Simulation summary

(101)-oriented CdMnHf2O7 surface (Cmcm) / HSE06, as a correction to r2SCAN / surface HSE06 ionisation potential (IP): 7.84 eV / surface electron affinity (EA) from the HSE06 hybrid functional: 4.69 eV
(010)-oriented Sn4(CO3)Br6·H2O surface (P2_1/m) / HSE06, as a correction to r2SCAN+rVV10 / surface HSE06 ionisation potential (IP): 6.74 eV
(010)-oriented CdZn2Te3 surface (Cc) / HSE06, as a correction to r2SCAN+rVV10 / surface HSE06 ionisation potential (IP): 5.66 eV / surface electron affinity (EA) from the HSE06 hybrid functional: 3.65 eV
(11-20)-oriented MgZn2As2 surface (P-3m1), atoms: as cut / HSE06, as a correction to r2SCAN+rVV10 / surface HSE06 ionisation potential (IP): 4.19 eV / surface electron affinity (EA) from the HSE06 hybrid functional: 3.43 eV
(001)-oriented Bi6MoO9Cl6 surface (C2/m) / HSE06, as a correction to r2SCAN+rVV10 / surface HSE06 ionisation potential (IP): 8.96 eV / surface electron affinity (EA) from the HSE06 hybrid functional: 5.77 eV